Calculated properties

crystal	space group	theory	result
NH₄VBr₃	P6₃, hexagonal	r2SCAN+U+rVV10	conduction-band effective mass parallel to the ab plane 4.6 mₑ; electron effective mass me* along the c direction 15 mₑ
BaPbO3	Imma	DFT-r2SCAN	electron effective mass along a 0.45 mₑ; electron effective mass me* along the c direction 0.50 mₑ; electron m* (∥ b) 0.66 mₑ
K2SnSb2Se6	P-3	r2SCAN+rVV10	conduction-band effective mass parallel to the ab plane 0.45 mₑ; electron effective mass me* along the c direction 0.67 mₑ
In2V2O7	Cm	r2SCAN+U	electron effective mass at 34° from the c axis 0.92 mₑ; electron m* (∥ b) 2.4 mₑ; me* (34° from a*) 6.2 mₑ
Na₆Mn₂V₄O₁₅	P2/c, monoclinic	r2SCAN+U	electron m* (∥ b) 9.7 mₑ; me* (2° from a*) 18 mₑ
ScPaSe₄	C2/m, monoclinic	r2SCAN+rVV10	electron m* (∥ b) 2.5 mₑ; electron effective mass at 2° from the c axis 6.5 mₑ
TlCaCo₂Br₈	P1̄, triclinic	r2SCAN+U+rVV10	conduction-band effective mass 25° off the ac-plane normal 1.8 mₑ; me* (14° from [101]) 4.5 mₑ; conduction-band effective mass at 25° from the a axis 30 mₑ
LuNb6Cl18	R-3	r2SCAN+rVV10	conduction-band effective mass parallel to the ab plane 43 mₑ; electron effective mass me* along the c direction 13 mₑ
InSBr	P3m1	r2SCAN+rVV10	conduction-band effective mass parallel to the ab plane 0.38 mₑ; electron effective mass me* along the c direction 0.72 mₑ
C₇H₈O₃S	P2₁2₁2₁, orthorhombic	r2SCAN+rVV10	electron effective mass along a 3.1 mₑ; electron m* (∥ b) 7.0 mₑ; electron effective mass me* along the c direction 39 mₑ
Cs₃VCl₆·4H₂O	Immm, orthorhombic	r2SCAN+U	electron effective mass along a 6.9 mₑ
GeB₂S₄	Cccm, orthorhombic	DFT-r2SCAN	electron effective mass me* along the c direction 0.70 mₑ; electron m* (∥ b) 0.92 mₑ; electron effective mass along a 1.2 mₑ
Y₂FeAlO₆	P2₁/c, monoclinic	r2SCAN+U	electron mass 3° off the ab-plane normal 12 mₑ; electron m* (∥ b) 19 mₑ; conduction-band effective mass at 3° from the a axis 20 mₑ
K2Al(SO4)F3	Pbcn	DFT-r2SCAN	electron effective mass me* along the c direction 0.53 mₑ; electron m* (∥ b) 0.56 mₑ; electron effective mass along a 0.56 mₑ
C₁₆H₁₃BrFN₃O₂S	P1̄, triclinic	r2SCAN+rVV10	me* (8° from [101]) 2.1 mₑ; conduction-band effective mass at 22° from the a axis 8.8 mₑ; conduction-band effective mass 2° off the ac-plane normal 41 mₑ
PrTbNBr₃	C2/m, monoclinic	r2SCAN+rVV10	electron m* (∥ b) 0.93 mₑ; conduction-band effective mass at 11° from the a axis 1.4 mₑ; electron mass 11° off the ab-plane normal 4.0 mₑ
C₆H₁₄MgN₈O₁₄	P1̄, triclinic	r2SCAN+rVV10	conduction-band effective mass at 10° from the a axis 2.9 mₑ; conduction-band effective mass 14° off the ac-plane normal 6.7 mₑ; electron effective mass at 21° from the c axis 13 mₑ
Zn₂SiO₄ phase IV	-	DFT-r2SCAN	electron effective mass along a 0.36 mₑ; electron effective mass me* along the c direction 0.37 mₑ; electron m* (∥ b) 0.40 mₑ
SrLaMnSbO₆	Pc, monoclinic	r2SCAN+U	electron m* (∥ b) 0.48 mₑ; electron mass 15° off the ab-plane normal 0.57 mₑ; conduction-band effective mass at 15° from the a axis 0.59 mₑ
NaSrBiSe₃	P2₁/m, monoclinic	r2SCAN+rVV10	electron m* (∥ b) 0.16 mₑ; conduction-band effective mass at 10° from the a axis 0.89 mₑ; electron mass 10° off the ab-plane normal 1.3 mₑ
trirutile ZnTa₂O₆	-	DFT-r2SCAN	conduction-band effective mass parallel to the ab plane 3.0 mₑ; electron effective mass me* along the c direction 1.1 mₑ
K₂PdSe₂	Immm, orthorhombic	r2SCAN+rVV10	electron effective mass along a 0.35 mₑ; electron m* (∥ b) 0.44 mₑ; electron effective mass me* along the c direction 19 mₑ
SrCu₂O₃	Cmmm, orthorhombic	DFT-r2SCAN	electron m* (∥ b) 1.8 mₑ; electron effective mass along a 2.6 mₑ; electron effective mass me* along the c direction 24 mₑ
YCrF₅	P2₁/c, monoclinic	r2SCAN+U	electron effective mass along a 2.8 mₑ; electron m* (∥ b) 3.1 mₑ